DFT (r2SCAN) gives the Y2In(103) surface in Pnma a work function Φ of 3.3 eV.
hybrid DFT (HSE06) predicts that BaFe3(CO3)4 in R3 has an ion-clamped dielectric constant of 3.02, an index of refraction (n) of 1.74, an optical birefringence of 0.191, an electronic zero-frequency reflectivity R(0) of 0.072 and a clamped-ion polarisability of 21.7 Å³ per formula unit.